DFT results

| Compound | Symmetry | Method | Result |
|---|---|---|---|
| ThUNi2Sn2 | P-4m2 | r2SCAN meta-GGA | unit cell volume 136.4 Å³; number of atoms in the cell 6 |
| FePd15Cu4 | P4/mmm | r2SCAN meta-GGA | volume of the conventional unit cell (Z = 1) 283.8 Å³ |
| Bi2As2Se3O4 | Amm2 | r2SCAN meta-GGA | cell volume 408.8 Å³; number of formula units Z 2; volume per atom 18.58 Å³ |
| ordered KTa0.5Nb0.5O3 | P4mm | GGA-PBEsol | cell volume (10 atoms) 127.3 Å³ |
| InBi | P42/mnm | r2SCAN meta-GGA | volume of the conventional unit cell 326.3 Å³; number of formula units Z 4; volume per atom 40.79 Å³ |
| KAcCuO3 | C2/m | r2SCAN+U | unit cell volume (24 atoms) 391.7 Å³ |
| SnPb3Ge4Si4 | Cm | GGA-PBEsol | volume of the unit cell 636.2 Å³; number of atoms in the cell 24; volume per atom 26.51 Å³ |
| NbZrTi2Si4 | Pmmm | PET-OMAD-S (machine-learned potential) | volume of the conventional unit cell 123.3 Å³; number of atoms in the cell 8; volume per atom 15.42 Å³ |
| Zr2AgAl | Pmmm | DFT-LDA | unit cell volume 73.37 Å³; number of formula units Z 1 |
| TaVO5 | Pmm2 | PET-MAD-S 1.6 (machine-learned potential) | unit-cell volume (14 atoms) 181.0 Å³ |
| silver(I) chloride (AgCl) | R3m | r2SCAN meta-GGA | cell volume (hexagonal axes) 1465 Å³; number of formula units Z 30 |
| anatase-type ZrO2 | I41/amd | PET-OMat-S+D3(BJ) (machine-learned potential) | cell volume V 172.7 Å³; number of atoms in the cell 12 |